First-principles data

| compound | space group | functional | mixing enthalpy with respect to F-43m ZnSe and F-43m HgSe [meV per atom] |
|---|---|---|---|
| cubic zinc mercury selenide Zn3HgSe4 | P-43m | Stillinger-Weber (force field) | 9.865 |